Calculated properties

At the DFT-r2SCAN level, Cu3RuZn4 in P4/mmm shows a d_NN(Cu–Zn) of 2.54 Å and a d_NN(Ru–Zn) of 2.58 Å.
At the r2SCAN+rVV10 level, AuBi2PtSr in P2_1/m shows a d_NN(Pt–Bi) of 2.69 Å, a d_NN(Au–Bi) of 2.88 Å and a d_NN(Sr–Au) of 3.28 Å.